Tl2AgCuBr5 [Cmc21] was studied in r²SCAN+U+rVV10, where its average partial charge on thallium by Bader partitioning equals 0.73 e, its average partial charge on silver by Bader partitioning equals 0.57 e, its average partial charge on copper by Bader partitioning equals 0.61 e and its average partial charge on bromine by Bader partitioning equals -0.53 e.
Within r²SCAN+rVV10, a nanosheet of W2SeTe3 [P21/m] (1 layer thick) is found to have a cleavage energy Ecl of 0.35 J m⁻².
Within DFT (r2SCAN), Pd2CuAs [Fm-3m] is found to have a real relative permittivity (n² − k²) at 633 nm of 8.5 and an imaginary part of the dielectric function at 633 nm of 11.
NaScSTe [Cc] was studied in hybrid DFT (HSE06) (remark: doubtful: it includes the strain energy of another functional's geometry), where its E_f equals -1.55 eV atom⁻¹.